Q: What does G0W0+BSE give for BeCN2 (space group I-4m2) (at 2.5 GPa)?
A: The Eb (lowest direct exciton) is 1.182 eV and the refractive index at 589 nm including excitonic effects is 1.896.

Task: estimate the HSE06+BSE result for RbZn2BO3Cl2 (space group R32) (at 6 GPa).
Answer: Eb (lowest direct exciton) 0.776 eV, energy of the first bright exciton 4.908 eV and refractive index at 589 nm including excitonic effects 1.771

Task: estimate the HSE06+BSE result for ZrGe₂O₆ (space group P-31m, #162) ([11-20]–[0001] shear strain: +2.25%).
Answer: Eb (lowest direct exciton) 0.616 eV, energy of the first bright exciton 4.872 eV and refractive index at 589 nm including excitonic effects 2.145

Q: What does HSE06+BSE give for Cs₂Li₄Br₅Cl (space group I-42m, #121) (at p = 0.5 GPa)?
A: The Eb (lowest direct exciton) is 0.724 eV, the energy of the first bright exciton is 5.198 eV and the refractive index at 589 nm including excitonic effects is 1.846.

Task: estimate the HSE06+BSE result for Sc₆YInO₁₂ (space group R-3, #148) (cell parameters taken from Sc₆YGaO₁₂).
Answer: Eb (lowest direct exciton) 0.808 eV, energy of the first bright exciton 5.702 eV and refractive index at 589 nm including excitonic effects 2.095

Q: What does HSE06+BSE give for ZrP2O6H2 (space group P-3m1) (+0.8% biaxial strain in the (0001) plane)?
A: The Eb (lowest direct exciton) is 1.145 eV and the refractive index at 589 nm including excitonic effects is 1.825.

Task: estimate the HSE06+BSE result for Ba2N6BrF (space group Pm).
Answer: Eb (lowest direct exciton) 2.431 eV and refractive index at 589 nm including excitonic effects 1.863

Task: estimate the HSE06+BSE result for NaSr4Ta3O12 (space group Im-3m).
Answer: Eb (lowest direct exciton) 0.778 eV, energy of the first bright exciton 4.147 eV and refractive index at 589 nm including excitonic effects 2.158

Q: What does HSE06+BSE give for CaTiF₆ (space group Fm-3m, #225)?
A: The Eb (lowest direct exciton) is 3.804 eV, the energy of the first bright exciton is 4.570 eV and the refractive index at 589 nm including excitonic effects is 1.558.

Q: What does HSE06+BSE give for C3H9ClSn (space group P21/m)?
A: The Eb (lowest direct exciton) is 1.574 eV, the energy of the first bright exciton is 4.500 eV and the refractive index at 589 nm including excitonic effects is 1.773.

Task: estimate the HSE06+BSE result for the (001) surface of CdHfF₆ (space group Fm-3m, #225) (film 4.2 angstroms in thickness).
Answer: Eb (lowest direct exciton) 2.621 eV and energy of the first bright exciton 4.253 eV

Task: estimate the HSE06+BSE result for C₂H₇NS (space group Cc, #9) (at p = 4.5 GPa).
Answer: Eb (lowest direct exciton) 0.989 eV, energy of the first bright exciton 4.653 eV and refractive index at 589 nm including excitonic effects 1.956

Q: What does HSE06+BSE give for MgCN₂ (space group P6₃/mmc, #194)?
A: The Eb (lowest direct exciton) is 1.260 eV and the refractive index at 589 nm including excitonic effects is 1.930.

Task: estimate the HSE06+BSE result for Ag₂TaPO₆ (space group C2/m, #12).
Answer: Eb (lowest direct exciton) 0.702 eV and refractive index at 589 nm including excitonic effects 1.937

Q: What does HSE06+BSE give for ScSbO4 (space group C2/m)?
A: The Eb (lowest direct exciton) is 0.864 eV, the energy of the first bright exciton is 4.447 eV and the refractive index at 589 nm including excitonic effects is 1.975.

Q: What does HSE06+BSE give for double perovskite Ba₂ZnMoO₆?
A: The Eb (lowest direct exciton) is 1.061 eV, the energy of the first bright exciton is 3.212 eV, the photon energy at which the absorption coefficient reaches 10 μm⁻¹ is 3.102 eV, the spectral reflectance at 589 nm is 15.39 % and the index of refraction at 589 nm is 2.292.

Task: estimate the HSE06+BSE result for NaCaAs (space group F-43m, #216) (cell parameters taken from NaCaP).
Answer: Eb (lowest direct exciton) 0.299 eV

Task: estimate the HSE06+BSE result for Ba2AlNbO6 (space group Fm-3m).
Answer: Eb (lowest direct exciton) 0.795 eV and refractive index at 589 nm including excitonic effects 2.250

Q: What does HSE06+BSE give for Zr₃TiO₈ (space group P-43m, #215) (+1.6% (001) biaxial strain, out-of-plane dimension fixed)?
A: The Eb (lowest direct exciton) is 0.584 eV, the energy of the first bright exciton is 4.495 eV and the refractive index at 589 nm including excitonic effects is 2.365.

Q: What does HSE06+BSE give for CIF₃ (space group Cmc2₁, #36) (+1.5% (010) biaxial strain, out-of-plane dimension fixed)?
A: The Eb (lowest direct exciton) is 2.563 eV and the energy of the first bright exciton is 3.783 eV.

Q: What does HSE06+BSE give for wolframite-type GaTaO4 (space group P2/c) (-0.5% uniaxial strain along [100]) (remark: doubtful: the k-points may have missed a band edge, or a crossing of bands)?
A: The Eb (lowest direct exciton) is 0.528 eV.

Task: estimate the HSE06+BSE result for SiO₂ (space group Ama2, #40) (at p = 16 GPa).
Answer: Eb (lowest direct exciton) 1.056 eV and refractive index at 589 nm including excitonic effects 1.651
When SiO2 (amorphous) at ambient pressure is measured, the refractive index is 1.46 (infrared). When SiO2 (α-quartz, P3121) at ambient pressure is measured, the exciton binding energy is 0.6 eV (single crystal, approximate, absorption edge minus first exciton peak).

Q: What does HSE06+BSE give for tetragonal YNbO4 (space group I41/a)?
A: The Eb (lowest direct exciton) is 0.950 eV, the energy of the first bright exciton is 5.012 eV and the refractive index at 589 nm including excitonic effects is 2.191.

Q: What does HSE06+BSE give for KTlCdSnS₄ (space group I222, #23)?
A: The Eb (lowest direct exciton) is 0.407 eV, the energy of the first bright exciton is 3.004 eV and the refractive index at 589 nm including excitonic effects is 2.789.